Within r2SCAN, rhombohedral Cd₂Zn₃O₅ (R3m, No. 160) is found to have a volume of the unit cell (hexagonal axes) of 403.4 Å³ and a number of formula units Z of 3.

Within r2SCAN+U, monoclinic VSiO₃ (C2/c, No. 15) is found to have a volume of the conventional unit cell of 421.2 Å³ and a number of atoms in the cell of 40.